## MgZnC2N4 (R-3m)
PET-OMat-S (machine-learned potential) results
elastic stiffness coefficient c44: 9.32 GPa
Poisson's ratio from the Hill-averaged bulk and shear moduli: 0.359